DFT results

- β-elemental tin, at a pressure of 2 GPa: PBEsol resistivity times mean free path, ρλ (in the basal plane) 7.691 10⁻¹⁶ Ω m², resistivity times mean free path, ρλ (along c) 8.965 10⁻¹⁶ Ω m²